First-principles data

r²SCAN+rVV10 run on melt-quenched amorphous (Ga2O3)0.887(HfO2)0.113 (remark: a learned potential made the glass) finished: mean Born charge (Ga) = 2.99 e, mean Born charge (Hf) = 4.74 e, mean Born charge (O) = -2.02 e
r²SCAN run on Ca3NiCu8 in R-3m finished: bulk modulus = 90 GPa
HSE run on Co2Ni3Pt5Cu6 in P1, P1 ordered phase, 41% dissimilar pairs finished: computed band gap = 0.0 eV
r²SCAN+U shifted to the HSE06 gap run on Mg2FeRuO6 in R3 finished: computed onset above band gap = 0.27 eV, onset of direct absorption at 10 per μm = 2.85 eV, direct absorption at 589 nm = 0.00 per μm, efficiency of an ideal solar cell 0.5 μm thick by direct absorption = 7.1 %
HSE06+D3(BJ) run on PtBr2I2 in C2/m, S_Br, substituted fraction x = 1/10 finished: computed widest gap near the Fermi level = 0.681 eV, computed gap between filled and empty levels = 0.681 eV, net spin moment of the cell = 1 μB, largest spin moment on one atom = 0.611 μB
HSE06 with spin–orbit coupling run on Cs2HgSe2 in Pbam, holes finished: Seebeck coefficient at 600 K (doping 1e+18 per cm³) = 746 μV/K, Seebeck coefficient at 600 K (doping 1e+19 per cm³) = 547 μV/K, Seebeck coefficient at 600 K (doping 1e+20 per cm³) = 350 μV/K, Seebeck coefficient at 600 K (doping 1e+21 per cm³) = 162 μV/K
r²SCAN run on 2H-CuInO2 in P63/mmc finished: nearest neighbours (Cu–O) = 1.83 Å, nearest neighbours (In–O) = 2.18 Å
r²SCAN run on LaCo3SiB in P6/mmm finished: resistivity times mean free path along worst axis = 31.4 ×10⁻¹⁶ Ω m²